When Mn2Co3Si (P63/mmc) is calculated with DFT (r2SCAN), the volume of the unit cell is 146.0 Å³ and the number of formula units Z is 2.
We ran DFT (r2SCAN) on C<sub>16</sub>MnTa<sub>8</sub>Tm<sub>7</sub> (P-1) and found that its volume of the unit cell is 399.4 Å³ and its number of atoms in the cell is 32.
We ran PET-OMat-S (machine-learned potential) on TlInAsBr (Fmmm) and found that its volume of the unit cell is 988.1 Å³ and its number of atoms in the cell is 32.
When O'3-NaNiO2 (C2/m) is calculated with DFT-PBE, the volume of the unit cell is 81.92 Å³ and the number of formula units Z is 2.
We ran DFT (r2SCAN) on BeAl<sub>2</sub>C<sub>2</sub> (I-4) and found that its volume of the unit cell (20 atoms) is 209.0 Å³ and its volume per atom is 10.45 Å³.
We ran MACE-MPA-0 (machine-learned potential) on LiTi<sub>2</sub>O<sub>4</sub> spinel and found that its volume of the unit cell (Z = 8) is 601.9 Å³.
When SrCd2Sb2 (P-3m1) is calculated with DFT (r2SCAN), the volume of the unit cell (5 atoms) is 154.5 Å³.
We ran r2SCAN+D4 on BiSe (R-3m) and found that its volume of the unit cell (hexagonal axes, Z = 30) is 1798 Å³ and its volume per atom is 29.96 Å³.
When Rb<sub>2</sub>ScSbS<sub>4</sub> (P2/m) is calculated with SevenNet-0 (machine-learned potential), the volume of the unit cell (Z = 1) is 212.7 Å³ and the volume per atom is 26.58 Å³.
When Sb<sub>4</sub>O<sub>2</sub>S<sub>2</sub>TeSe (Cm) is calculated with r2SCAN+D3(BJ), the volume of the unit cell is 477.2 Å³ and the number of atoms in the cell is 20.
When Zr<sub>2</sub>Nb<sub>2</sub>CN<sub>3</sub> (Cmmm) is calculated with MACE-MPA-0 (machine-learned potential), the volume of the unit cell is 188.8 Å³ and the number of formula units Z is 2.
When Ba (I4/mmm) is calculated with PET-OMAD-S (machine-learned potential), the volume of the unit cell (2 atoms) is 117.2 Å³.
When YbPd<sub>2</sub>Pt (P4/mmm) is calculated with OFR2, the volume of the unit cell is 63.94 Å³, the number of formula units Z is 1 and the volume per atom is 15.98 Å³.
When MnCoAsF (Pm) is calculated with r2SCAN+rVV10, the volume of the unit cell is 1017 Å³ and the number of atoms in the cell is 80.
When ScRhIrGa (Pmmm) is calculated with DFT (r2SCAN), the volume of the unit cell (4 atoms) is 59.60 Å³.
When Y6Ru5In (Cmmm) is calculated with DFT (r2SCAN), the volume of the unit cell (24 atoms) is 493.0 Å³.